DFT-r2SCAN predicts that La2RuIr3Ge4 (P-4m2) has an electrons per atom (filled shells, La 5d) of 2.1, a band centre from the Fermi level (filled shells, La 5d) of -2.90 eV, an electrons per atom (filled shells, La 4f) of 0.2, a band centre from the Fermi level (filled shells, La 4f) of -1.90 eV, an electrons per atom (filled shells, Ru 4d) of 7.5 and a band centre from the Fermi level (filled shells, Ru 4d) of -2.17 eV.
DFT-r2SCAN predicts that NiPTe (Pmn21) has a states at the Fermi level of 0.54 per eV per atom.
DFT-r2SCAN gives rhombohedral Rh<sub>2</sub>Cu<sub>2</sub>Zn<sub>3</sub> (R-3m, no. 166) a mean Bader charge (Rh) of -0.55 e, a mean Bader charge (Cu) of 0.00 e and a mean Bader charge (Zn) of 0.37 e.
DFT-r2SCAN gives tetragonal YZr<sub>2</sub>Ru<sub>3</sub> (P4/mmm, no. 123) a resistivity times mean free path along worst axis of 15.3 ×10⁻¹⁶ Ω m².
r2SCAN+rVV10 with HSE06 band edges gives the cubic Mo<sub>3</sub>Si(100)/tetragonal SrMoO<sub>4</sub>(101) contact (remark: this method failed a lab check: a barrier's change between two metals on one substrate) an electron barrier of 0.71 eV and a hole barrier of 4.48 eV.
r2SCAN shifted to the HSE06 gap predicts that Na3VOS3 (Pnma) has an onset of direct absorption at 1 per μm of 2.96 eV, a theoretical onset above band gap of 0.11 eV, an onset of direct absorption at 10 per μm of 3.05 eV, a direct absorption at 589 nm of 0.00 per μm and an efficiency of an ideal solar cell 0.5 μm thick by direct absorption of 4.8 %.
DFT-r2SCAN gives orthorhombic LaNiCuAl<sub>5</sub> (Imm2, no. 44) an absorption of a small sphere in water (400 to 700 nm) of 12 μm²/μm³ and an absorption of a small sphere in water (700 to 1350 nm) of 4.4 μm²/μm³.
DFT-r2SCAN gives monoclinic Na<sub>4</sub>NpO<sub>4</sub> (C2/m, no. 12) a mean electron effective mass of 0.81 m_e.
DFT-r2SCAN gives hexagonal Zr<sub>3</sub>CoAl<sub>3</sub>Sn<sub>2</sub> (P-62m, no. 189) a net magnetic moment of 0.17 μB/atom.
r2SCAN+rVV10 predicts that orthorhombic CaBi<sub>2</sub>S<sub>4</sub> (Pnma, no. 62) (T/K = 300) has a median speed (heat carriers along the best direction) of 1.3 km/s and a median lifetime (heat carriers along the best direction) of 7.1 ps.
DFT-r2SCAN predicts that orthorhombic Sc<sub>2</sub>VC<sub>3</sub> (Pbam, no. 55) has a field gradient Vzz (V) of 4.49 ×10²¹ V/m², a field gradient's asymmetry (V) of 0.63, a quadrupole coupling size (V) of 5.65 MHz and a highest NQR line (V) of 1.16 MHz.
DFT-r2SCAN gives orthorhombic Ni<sub>5</sub>Si<sub>2</sub> (Cccm, no. 66) an elastic constant (C11) of 319 GPa, an elastic constant (C12) of 178 GPa, an elastic constant (C13) of 184 GPa, an elastic constant (C22) of 337 GPa, an elastic constant (C23) of 131 GPa and an elastic constant (C33) of 343 GPa.
DFT-r2SCAN gives ThMgZn (P-62m) an absorption of a small sphere in water (400 to 700 nm) of 16 μm²/μm³ and an absorption of a small sphere in water (700 to 1350 nm) of 2.9 μm²/μm³.
DFT-PBEsol predicts that trigonal Mn<sub>2</sub>Ga<sub>2</sub>Si (P-3m1, no. 164) (biaxially strained by -1% in the (0001) plane) has a strain normal to the (0001) plane of 0.341 %.
DFT-r2SCAN predicts that NaSc8HfW3C9F6 (No. 8) has a net magnetic moment of 0.00 μB/atom.
DFT-r2SCAN predicts that rhombohedral CoPd<sub>2</sub>Cu (R-3m, no. 166) has a resistivity times mean free path along worst axis of 11.4 ×10⁻¹⁶ Ω m² and a spin polarisation of current of 27 %.
r2SCAN+rVV10 with HSE06 band edges predicts that a S<sub>Mo</sub> center in orthorhombic WMoS<sub>4</sub> (Amm2, no. 38) has a zero phonon line (hole capture at charge -1) of 0.81 eV, a relaxation energy (hole capture at charge -1) of 0.11 eV, a mean phonon energy (hole capture at charge -1) of 18 meV, a classical barrier to nonradiative capture (hole capture at charge -1) of 1.11 eV, an emission peak if radiative (hole capture at charge -1) of 0.70 eV and an emission width at 300 K (hole capture at charge -1) of 0.18 eV.
PET-OMAD-S (machine-learned potential) predicts that MgPb4S5 (Immm) (remark: without LO-TO splitting) has a highest zone-center phonon frequency of 258 cm-1.
GW (G0W0 from HSE06) gives TlHfS2Cl (P21/m) (-3% uniaxial strain along [010]) a theoretical smallest direct gap of 2.661 eV.
DFT-r2SCAN predicts that TiNiSi-type MnNiGe has a magnetisation of 0.98 T and a spin polarisation at Fermi level of -3 %.
DFT-r2SCAN predicts that tetragonal TiFeIr<sub>4</sub>Zn<sub>2</sub> (P4/mmm, no. 123) has a states at the Fermi level of 0.18 per eV per atom.
DFT-r2SCAN gives Sr3LaNb3O12 (R3) a volume of 13.3 Å³/atom.
DFT-HSE06 predicts that orthorhombic Ba<sub>2</sub>In<sub>5</sub>P<sub>5</sub> (Pnma, no. 62) has a theoretical band gap of 0.86 eV.
DFT-r2SCAN gives cubic ScRhCu<sub>4</sub> (F-43m, no. 216) a density of states within about 0.2 eV of the Fermi level of 0.643 states/eV per atom, a Drude plasma energy (mean over directions) of 3.928 eV and a resistivity times mean free path, ρλ (mean over directions) of 12.75 10⁻¹⁶ Ω m².
r2SCAN+rVV10 predicts that RbPtP (P-6m2) has an electrons per atom (filled shells, Rb 4p) of 6.0, a band centre from the Fermi level (filled shells, Rb 4p) of -11.96 eV, an electrons per atom (filled shells, Pt 5d) of 9.0, a band centre from the Fermi level (filled shells, Pt 5d) of -3.66 eV, an electrons per atom (filled shells, P 3p) of 3.8 and a band centre from the Fermi level (filled shells, P 3p) of -3.67 eV.
DFT-r2SCAN predicts that orthorhombic TaCoB<sub>2</sub> (Pnma, no. 62) has an interband ε2 (3 eV) of 16 and an interband ε2 (5 eV) of 11.
r2SCAN+rVV10 gives a-B<sub>35</sub>C<sub>44</sub>Si<sub>21</sub> (density 2.629 g/cm³) (remark: a learned potential made the glass; this method failed its lab check; its conductivities tend to be low) a Allen-Feldman thermal conductivity (100 K) of 0.500 W/(m K), a Allen-Feldman thermal conductivity (150 K) of 0.849 W/(m K), a Allen-Feldman thermal conductivity (200 K) of 1.13 W/(m K), a Allen-Feldman thermal conductivity (250 K) of 1.34 W/(m K), a Allen-Feldman thermal conductivity (400 K) of 1.72 W/(m K) and a Allen-Feldman thermal conductivity (500 K) of 1.85 W/(m K).
PET-OMat-S (machine-learned potential) predicts that trigonal InGa<sub>3</sub>P<sub>3</sub>Sb (P3m1, no. 156) (external pressure of 2 GPa) has a lowest optical phonon at the zone centre (negative if imaginary) of 33.67 cm⁻¹.
r2SCAN with HSE06 band edges gives a Va<sub>In</sub> center in cubic zinc indium sulfide (Fd-3m, no. 227) (remark: further charges may be stable) a zero phonon line (electron capture at charge +2) of 1.69 eV, a relaxation energy (electron capture at charge +2) of 0.66 eV, a mean phonon energy (electron capture at charge +2) of 28 meV, a lower bound on the Huang Rhys factor (electron capture at charge +2) of 23.7, a classical barrier to nonradiative capture (electron capture at charge +2) of 0.41 eV and an emission peak if radiative (electron capture at charge +2) of 1.04 eV.
DFT-r2SCAN predicts that the (010) facet of monoclinic La<sub>8</sub>Al<sub>2</sub>Ge (C2/m, no. 12) (7.8 Å slab) has a work function of 3.11 eV.
DFT-r2SCAN gives rhombohedral SrNi<sub>2</sub>RhGa<sub>4</sub> (R-3m, no. 166) an electrons per atom (filled shells, Ni 3d) of 8.9, a band centre from the Fermi level (filled shells, Ni 3d) of -1.92 eV, an electrons per atom (filled shells, Rh 4d) of 8.4, a band centre from the Fermi level (filled shells, Rh 4d) of -3.04 eV, an electrons per atom (filled shells, Ga 4s) of 1.2 and a band centre from the Fermi level (filled shells, Ga 4s) of -6.65 eV.
DFT-r2SCAN predicts that Ca2Ir2GeSi (P4mm) has a wavelength (dip in reflectance) of 400 nm and a reflectance (dip in reflectance) of 31 %.